Formula; Symmetry; Theory; Remark; Kinetic barrier to dissociation of surface-bound NH3 with the r2SCAN meta-GGA [eV]; ΔE‡_diss from NH3(g) (r²SCAN) [eV]; r2SCAN energy of NH3 fragments coadsorbed on neighboring sites [eV]; Transition-state energy E_TS for dissociative adsorption of NH3 (r²SCAN) [eV]
(131) orthorhombic GdSn2 surface; Cmcm; r2SCAN; on (131), N next to Gd, H to Gd and Sn; 1.12; 0.03; -0.84; 0.034